Simulation summary

[DFT (r2SCAN)] Ca2PdZn7 (space group P-4m2): interband ε2 (0.5 eV) = 133, interband ε2 (0.75 eV) = 59, interband ε2 (1 eV) = 35, interband ε2 (1.25 eV) = 26, interband ε2 (1.5 eV) = 21, interband ε2 (2 eV) = 7.9
[DFT (r2SCAN)] MoGa4 (space group Im-3m, No. 229), (110)-oriented surface, terminated by half a layer of Ga over MoGa2: surface energy = 1.30 J/m2
[DFT (r2SCAN)] Y4SiCBi (space group Cmcm, No. 63): elastic constant (C11) = 139 GPa, elastic constant (C12) = 32.6 GPa, elastic constant (C13) = 46.8 GPa, elastic constant (C22) = 161 GPa, elastic constant (C23) = 34.3 GPa, elastic constant (C33) = 138 GPa
[DFT (r2SCAN)] Na2Al2O(BO3)2 (space group Cc, No. 9): electron effective mass = 0.53 m_e